DFT results

[r2SCAN] cubic La6Pd13Zn4 intermetallic (#229): reflectance dip wavelength = 430 nm, reflectance R(λ_dip) = 42 %
[r2SCAN] BaAuZnGa2 (I-4m2): reflectance dip wavelength = 400 nm, reflectance R(λ_dip) = 44 %
[r2SCAN] monoclinic calcium nickel germanide Ca3Ni4Ge2 (#12): reflectance dip wavelength = 520 nm, reflectance R(λ_dip) = 46 %
[r2SCAN] ZrTiSbP (P63mc): reflectance dip wavelength = 500 nm, reflectance R(λ_dip) = 45 %
[r2SCAN] tetragonal Y2Pd9Pt intermetallic (#123): reflectance dip wavelength = 570 nm, reflectance R(λ_dip) = 43 %
[r2SCAN] hexagonal YNi3Al2 intermetallic (#191): reflectance dip wavelength = 510 nm, reflectance R(λ_dip) = 38 %
[r2SCAN] Sr3Au4Al4 (I-43m): reflectance dip wavelength = 490 nm, reflectance R(λ_dip) = 52 %
[r2SCAN+rVV10] rhombohedral Sr2IrCu intermetallic (#160): reflectance dip wavelength = 530 nm, reflectance R(λ_dip) = 39 %
[r2SCAN] Sc2MoInC (P4/mmm): reflectance dip wavelength = 460 nm, reflectance R(λ_dip) = 44 %
[r2SCAN] tetragonal Ti8PtAg3 intermetallic (#123): reflectance dip wavelength = 580 nm, reflectance R(λ_dip) = 58 %
[r2SCAN+rVV10] tetragonal potassium silver chloride K3Ag2Cl7 (#139): reflectance dip wavelength = 390 nm, reflectance R(λ_dip) = 1 %
[r2SCAN] cubic cobalt nickel silicide CoNi3Si8 (#221): reflectance dip wavelength = 740 nm, reflectance R(λ_dip) = 33 %
[r2SCAN] orthorhombic Ca2Ni5Zn5 intermetallic (#47): reflectance dip wavelength = 450 nm, reflectance R(λ_dip) = 46 %
[r2SCAN] tetragonal barium scandium tin oxide BaSc2Sn2O (#123): reflectance dip wavelength = 410 nm, reflectance R(λ_dip) = 36 %
[r2SCAN] hexagonal sodium iridium boride NaIr3B2 (#191): reflectance dip wavelength = 570 nm, reflectance R(λ_dip) = 33 %
[r2SCAN+rVV10] rhombohedral bismuth indium telluride Bi2InTe4 (#166): reflectance dip wavelength = 600 nm, reflectance R(λ_dip) = 51 %
[r2SCAN] orthorhombic strontium tantalum oxide SrTaO3 (#62): reflectance dip wavelength = 420 nm, reflectance R(λ_dip) = 2 %
[r2SCAN] orthorhombic Ba2AuAl3 intermetallic (#69): reflectance dip wavelength = 460 nm, reflectance R(λ_dip) = 36 %
[r2SCAN] orthorhombic iridium zinc germanide IrZnGe2 (#63): reflectance dip wavelength = 460 nm, reflectance R(λ_dip) = 46 %
[r2SCAN] YAgAu2Zn2 (P-3m1): reflectance dip wavelength = 410 nm, reflectance R(λ_dip) = 43 %
[r2SCAN] Zr3Co2Ru (P4/mmm): reflectance dip wavelength = 560 nm, reflectance R(λ_dip) = 48 %
[r2SCAN] tetragonal YMg9Pd2 intermetallic (#141): reflectance dip wavelength = 460 nm, reflectance R(λ_dip) = 60 %
[r2SCAN] tetragonal LaAg2In2 intermetallic (#139): reflectance dip wavelength = 480 nm, reflectance R(λ_dip) = 36 %
[r2SCAN] monoclinic yttrium iridium germanide Y3Ir2Ge4 (#12): reflectance dip wavelength = 410 nm, reflectance R(λ_dip) = 41 %
[r2SCAN] monoclinic TiPd3In intermetallic (#15): reflectance dip wavelength = 520 nm, reflectance R(λ_dip) = 52 %
[r2SCAN] orthorhombic CsCd2 intermetallic (#74): reflectance dip wavelength = 740 nm, reflectance R(λ_dip) = 40 %
[r2SCAN+rVV10] Ba2Sc2Ge2O (I4/mmm): reflectance dip wavelength = 600 nm, reflectance R(λ_dip) = 35 %
[r2SCAN] tetragonal BaAgIn3 intermetallic (#107): reflectance dip wavelength = 530 nm, reflectance R(λ_dip) = 53 %
[r2SCAN] orthorhombic hafnium sulfide Hf3S4 (#65): reflectance dip wavelength = 400 nm, reflectance R(λ_dip) = 13 %
[r2SCAN] tetragonal LaPt2Al2 intermetallic (#139): reflectance dip wavelength = 430 nm, reflectance R(λ_dip) = 38 %
[r2SCAN] tetragonal CoNi2Al3 intermetallic (#123): reflectance dip wavelength = 550 nm, reflectance R(λ_dip) = 37 %
[r2SCAN] monoclinic rhodium tin arsenide RhSnAs (#14): reflectance dip wavelength = 660 nm, reflectance R(λ_dip) = 44 %